Within r²SCAN+rVV10 with HSE06 band edges, Fm-3m KF(100) on P4/nmm SrTiN2(001) is found to have a ΔEv (KF relative to SrTiN2) of -5.59 eV and a ΔEc (KF relative to SrTiN2) of 0.895 eV.
Within r²SCAN with spin–orbit coupling, Sb2SiTe4 (space group R-3m) (remark: The undoped crystal's own electrons and holes change the coefficient by 10 μV/K or more up to 10¹⁸ per cm³ at 300 K, up to 10¹⁹ at 600 K and up to 10²⁰ at 900 K, and the second set's often at heavier doping and lower temperature too. Those values hang on the gap, and on giving electrons and holes the same relaxation time. r2SCAN usually makes a gap too narrow. HSE06 gives these bands a gap of 0.13 eV) is found to have an intrinsic thermopower at room temperature of 52 uV/K and an intrinsic thermopower at 600 K of 71 uV/K.
CsBa2YCl8 (cesium barium yttrium chloride) (space group P2/m) was studied in r²SCAN+rVV10, where its formation energy relative to the convex hull equals 90 meV per atom, its E_coh equals 4.43 eV/atom and its crystallographic density Dx equals 3.37 g/cc.
Within r²SCAN+rVV10, a GaF3(10-14)/LaSb5O12(10-14) stack is found to have an ideal work of separation (W_sep) of 0.89 J/m^2, a smallest cross-interface atomic separation of 1.81 angstrom and an interfacial dipole of 2.05 eV.
Holes in the valence band of chalcopyrite Ga0.5Al0.5P was studied in HSE06 with spin–orbit coupling, where its Seebeck coefficient at 900 K and a carrier concentration of 1e+18 cm⁻³ equals 705 uV/K, its Seebeck coefficient at 900 K and a carrier concentration of 1e+19 cm⁻³ equals 507 uV/K, its Seebeck coefficient at 900 K and a carrier concentration of 1e+20 cm⁻³ equals 311 uV/K and its Seebeck coefficient at 900 K and a carrier concentration of 1e+21 cm⁻³ equals 133 uV/K.
Within r²SCAN, InGeF5 (space group Immm) (remark: elastically unstable) is found to have a crystallographic density Dx of 4.08 g/cc.
Within r²SCAN+U, FeSbO2 (space group R-3m) is found to have a minimum Fe–O interatomic distance of 2.09 angstrom and a minimum Sb–O interatomic distance of 2.18 angstrom.
Within r²SCAN+rVV10, a Nb5Se4(100)/AlAs(110) stack (remark: this method failed a lab check: work of separation) is found to have an ideal work of separation (W_sep) of 0.387 J/m^2.
Within r²SCAN, Ce2SbO2 (space group I4/mmm) is found to have a size of the spin moment per cerium atom with spin-orbit interaction included of 0.67 μB and a total spin moment M_spin with spin–orbit coupling (SOC) of 1.39 μB per formula unit.
Within r²SCAN, SrCa2Ge6 (strontium calcium germanide) (space group P6/mmm) is found to have an average Bader volume of Sr of 19.4 Å^3, an average Bader volume of Ca of 15.2 Å^3 and an average Bader volume of Ge of 27.7 Å^3.
Within r²SCAN+rVV10 shifted to the HSE06 gap, C10H8BiCl3N2 (space group P-1) is found to have a refractive index (589 nm, 43° from c) of 1.78, a refractive index at 589 nm in a direction 44° from the b axis of 2.05 and a refractive index at 589 nm in a direction 37° from the a axis of 2.07.
the intermetallic Mn5Co6Al (100) surface (space group Cmmm) was studied in r²SCAN, where its E_surf equals 2.41 J/m^2.
Within r²SCAN, ordered Sr0.25Ca0.75Pd (space group P4/mmm) is found to have a compression modulus of 57 GPa.
Within r²SCAN, CuMoO4 (copper molybdenum oxide) (space group Cmcm) (under uniaxial strain of +2.4% in the [100] direction, other dimensions fixed) is found to have a net spin moment of 0.17 μB/atom.
Within r²SCAN+rVV10, YbEuH2I2 (space group P4mm) is found to have an effective mass of electrons in the (001) plane of 0.39 m_e and an electron effective mass along c of 0.38 m_e.
BAsO3 (space group P21/c) was studied in r²SCAN, where its r²SCAN bandgap excluding SOC equals 4.66 eV.
Within r²SCAN, intermetallic YAgZn17 (space group R3m) is found to have a formation enthalpy of -0.12 eV/atom.
Within HSE, pyroxene-type GaBiO3 is found to have a theoretical maximum bandgap in the neighbourhood of the Fermi energy of 3.125 eV and a theoretical energy separation between the highest filled and lowest empty states of 3.125 eV.
Within HSE, ScSbTe (space group Pnma) is found to have a theoretical smallest direct gap of 0.78 eV, a theoretical band gap including spin-orbit coupling of 0.22 eV and a theoretical Eg^dir (with SOC) of 0.71 eV.
CCl4 (space group Fdd2) was studied in PBEsol+D3, where its formation enthalpy equals -0.35 eV/atom.
Fm-3m Au(110) on R-3 ZnPtF6(12-32) was studied in r²SCAN+rVV10 (remark: this method failed a lab check: work of separation), where its ideal work of separation (W_sep) equals 0.596 J/m^2.
Fr3ThF7 (space group Cm) was studied in r²SCAN, where its r²SCAN bandgap excluding SOC equals 6.14 eV.
Within r²SCAN+rVV10 with HSE06 band edges, a Pd vacancy in intermetallic LaPdBi (space group F-43m) (optimal growth conditions for forming the defect) is found to have a ΔHf (EF = E_VBM + Eg/2) of 0.23 eV.
Within r²SCAN with HSE06 band edges, a Pb-on-Bi substitution in Bi2Se3O9 (space group P2_1/c) (Wyckoff position 4e (0.33, 0.13, 0.69), at the chemical potential limit most favorable to the defect) is found to have a defect formation energy of the 0 charge state for EF at the valence band edge of 1.12 eV and a defect formation energy of the -1 charge state for EF at the valence band edge of 2.23 eV.